DFT results

YIr2Ge2 in P4/nmm, tetragonal; GGA-PBEsol; volume of the unit cell 174.9 Å³; number of formula units Z 2
KLiO in Cmce, orthorhombic; PBE0; volume of the unit cell 353.0 Å³; number of atoms in the cell 24
NbMoB2 in Amm2, orthorhombic; MACE-MPA-0 (machine-learned potential); volume of the unit cell 87.62 Å³; number of atoms in the cell 8
calcite-type FeBO3 in R-3c; r²SCAN; volume of the unit cell (hexagonal axes, Z = 6) 267.6 Å³
ZrSn3O8 in Immm, orthorhombic; HSE; volume of the unit cell 294.4 Å³; number of atoms in the cell 24
Na2CuBi in Cmcm, orthorhombic; GGA-PBEsol; volume of the unit cell (16 atoms) 401.6 Å³
In6SbAs5 in Cm, monoclinic; BEEF-vdW; volume of the unit cell (24 atoms) 769.8 Å³
Ge2As2Te5 in P-3m1, trigonal; rev-vdW-DF2; volume of the unit cell (Z = 1) 248.5 Å³; volume per atom 27.61 Å³